Computed values

## V12As7 (space group P-6)
r2SCAN results
V 3d contribution to N(EF) in states per eV per V atom: 0.69
As 4s contribution to N(EF) in states per eV per As atom: 0.009
As 4p contribution to N(EF) in states per eV per As atom: 0.073

## SnNi7 (space group Fm-3m)
r2SCAN results
Ni 3d contribution to N(EF) in states per eV per Ni atom: 0.83
Sn 5s contribution to N(EF) in states per eV per Sn atom: 0.046
Sn 5p contribution to N(EF) in states per eV per Sn atom: 0.16

## Sn2NiMg8 (space group Immm)
r2SCAN results
Ni 3d contribution to N(EF) in states per eV per Ni atom: 0.34
Sn 5s contribution to N(EF) in states per eV per Sn atom: 0.035
Sn 5p contribution to N(EF) in states per eV per Sn atom: 0.44

## Y2MnNiAl4 (space group Amm2)
r2SCAN results
Y 4d contribution to N(EF) in states per eV per Y atom: 0.44
Mn 3d contribution to N(EF) in states per eV per Mn atom: 0.54
Ni 3d contribution to N(EF) in states per eV per Ni atom: 0.28
Al 3p contribution to N(EF) in states per eV per Al atom: 0.19

## Al2CuZr4 (space group I4mm)
r2SCAN results
Zr 4d contribution to N(EF) in states per eV per Zr atom: 0.89
Cu 3d contribution to N(EF) in states per eV per Cu atom: 0.10
Al 3p contribution to N(EF) in states per eV per Al atom: 0.23

## CoFeHf4 (space group I422)
r2SCAN results
Hf 5d contribution to N(EF) in states per eV per Hf atom: 0.70
Fe 3d contribution to N(EF) in states per eV per Fe atom: 0.61
Co 3d contribution to N(EF) in states per eV per Co atom: 0.42

## Ce4LiGe4 (space group Pnma)
r2SCAN results
Ce 5d contribution to N(EF) in states per eV per Ce atom: 0.43
Ce 4f contribution to N(EF) in states per eV per Ce atom: 0.36
Ge 4s contribution to N(EF) in states per eV per Ge atom: 0.004
Ge 4p contribution to N(EF) in states per eV per Ge atom: 0.082

## Ta2Zr3C5 (space group R-3m)
r2SCAN results
Zr 4d contribution to N(EF) in states per eV per Zr atom: 0.23
Ta 5d contribution to N(EF) in states per eV per Ta atom: 0.43
C 2p contribution to N(EF) in states per eV per C atom: 0.16

## vanadium diantimonide (space group I4/mcm)
r2SCAN results
V 3d contribution to N(EF) in states per eV per V atom: 0.84
Sb 5s contribution to N(EF) in states per eV per Sb atom: 0.047
Sb 5p contribution to N(EF) in states per eV per Sb atom: 0.18

## CuRuTi2 (space group P4/mmm)
r2SCAN results
Ti 3d contribution to N(EF) in states per eV per Ti atom: 1.40
Ru 4d contribution to N(EF) in states per eV per Ru atom: 0.19
Cu 3d contribution to N(EF) in states per eV per Cu atom: 0.31

## La2Ir4Ga3Ge (space group P-4m2)
r2SCAN results
La 5d contribution to N(EF) in states per eV per La atom: 0.62
La 4f contribution to N(EF) in states per eV per La atom: 0.097
Ir 5d contribution to N(EF) in states per eV per Ir atom: 0.43
Ga 4s contribution to N(EF) in states per eV per Ga atom: 0.055
Ga 4p contribution to N(EF) in states per eV per Ga atom: 0.32
Ge 4s contribution to N(EF) in states per eV per Ge atom: 0.040

## In2La6Ge (space group P-62m)
r2SCAN results
La 5d contribution to N(EF) in states per eV per La atom: 0.74
La 4f contribution to N(EF) in states per eV per La atom: 0.073
In 5s contribution to N(EF) in states per eV per In atom: 0.023
In 5p contribution to N(EF) in states per eV per In atom: 0.45
Ge 4s contribution to N(EF) in states per eV per Ge atom: 0.023
Ge 4p contribution to N(EF) in states per eV per Ge atom: 0.18

## Al3Rh2FeZr2Hf (space group Amm2)
r2SCAN results
Hf 5d contribution to N(EF) in states per eV per Hf atom: 0.56
Zr 4d contribution to N(EF) in states per eV per Zr atom: 0.60
Fe 3d contribution to N(EF) in states per eV per Fe atom: 0.90
Rh 4d contribution to N(EF) in states per eV per Rh atom: 0.29
Al 3p contribution to N(EF) in states per eV per Al atom: 0.28

## AlPt2Sr (space group R-3m)
r2SCAN results
Sr 4d contribution to N(EF) in states per eV per Sr atom: 0.32
Pt 5d contribution to N(EF) in states per eV per Pt atom: 0.20
Al 3p contribution to N(EF) in states per eV per Al atom: 0.49

## CaCo4Ge6 (space group I-42m)
r2SCAN results
Ca 3d contribution to N(EF) in states per eV per Ca atom: 0.11
Co 3d contribution to N(EF) in states per eV per Co atom: 0.58
Ge 4s contribution to N(EF) in states per eV per Ge atom: 0.018
Ge 4p contribution to N(EF) in states per eV per Ge atom: 0.17

## In5Ni3La2 (space group Cmc2_1)
r2SCAN results
La 5d contribution to N(EF) in states per eV per La atom: 0.73
La 4f contribution to N(EF) in states per eV per La atom: 0.098
Ni 3d contribution to N(EF) in states per eV per Ni atom: 0.53
In 5s contribution to N(EF) in states per eV per In atom: 0.055
In 5p contribution to N(EF) in states per eV per In atom: 0.46